Simulation summary

| Formula | Symmetry | Method | Result |
|---|---|---|---|
| FeBaSTe | Pmm2, #25 | PBEsol | cell volume V (8 atoms) 204.7 Å³; volume per atom 25.59 Å³ |
| ZnMgSi2As4 | I-4, #82 | r²SCAN | volume of the conventional unit cell 359.2 Å³; number of formula units Z 2 |
| layered lithium cobalt oxide | R-3m, #166 | PBEsol | volume of the conventional unit cell (hexagonal axes, Z = 3) 94.69 Å³ |
| ScMgLaBaTe5 | Cmc2_1, #36 | r²SCAN | unit cell volume 1198 Å³; number of formula units Z 4 |